Calculated properties

At the r²SCAN+rVV10 level, NaYGeS3 (P21/m) shows a unit cell volume of 270.2 Å³ and a number of formula units Z of 2.